Simulation summary

With HSE06, we obtain for Au<sub>4</sub>Cu (I4/mmm, tetragonal) a conventional cell volume of 164.9 Å³ and a number of atoms in the cell of 10.
Calculations on LiAsO2 (P21/m) with HSE06+D3 yield a unit cell volume (8 atoms) of 105.0 Å³.
With SevenNet-l3i5 (machine-learned potential), we obtain for ZrV<sub>6</sub>Mn<sub>2</sub> (C2/m, monoclinic) a volume of the conventional unit cell (Z = 2) of 248.4 Å³ and a volume per atom of 13.80 Å³.
Calculations on hcp Ag (P63/mmc) with WC yield a cell volume V of 33.62 Å³ and a number of atoms in the cell of 2.
Calculations on Sr2FeTl2O6 (I4/mmm) with PBE+U yield a conventional cell volume (Z = 2) of 332.9 Å³.
With r2SCAN+rVV10, we obtain for TiP-type ZrAs (P63/mmc) a unit cell volume (Z = 4) of 162.5 Å³.
Calculations on SnSiN<sub>2</sub> (Ima2, orthorhombic) with PBEsol yield a conventional cell volume of 200.7 Å³ and a number of formula units Z of 4.
Calculations on indium(III) chloride (C2/m, monoclinic) with r2SCAN+rVV10 yield a volume of the unit cell of 420.8 Å³ and a number of atoms in the cell of 16.
Calculations on Ti<sub>4</sub>WRu<sub>3</sub> (P4/mmm, tetragonal) with HSE06 yield a unit cell volume (8 atoms) of 117.3 Å³ and a volume per atom of 14.66 Å³.
With r2SCAN, we obtain for KNaAuAsO<sub>4</sub> (I-4, tetragonal) a unit cell volume of 243.2 Å³ and a number of formula units Z of 2.
Calculations on Mo<sub>3</sub>WN<sub>4</sub> (P-6m2, hexagonal) with rMS-RPBEl yield a unit cell volume (8 atoms) of 81.25 Å³.
With rVV10, we obtain for MoSeTe (P-6m2) a unit-cell volume of 142.9 Å³ and a number of formula units Z of 2.
Calculations on barium sulfite (P2<sub>1</sub>/m, monoclinic) with r2SCAN+rVV10 yield a unit-cell volume of 160.2 Å³ and a number of atoms in the cell of 10.
Calculations on NbCu<sub>2</sub> (Immm, orthorhombic) with HSE06 yield a cell volume (6 atoms) of 83.06 Å³ and a volume per atom of 13.84 Å³.
Calculations on ScMoB<sub>2</sub> (Amm2, orthorhombic) with LDA yield a conventional cell volume of 87.65 Å³ and a number of formula units Z of 2.
Calculations on carbon diselenide (Pa-3, cubic) with rVV10 yield a volume of the unit cell of 347.2 Å³, a number of atoms in the cell of 12 and a volume per atom of 28.93 Å³.